First-principles data

r2SCAN meta-GGA run on DyPtAu (Pnma), (101) surface finished: surface energy = 1.21 J/m²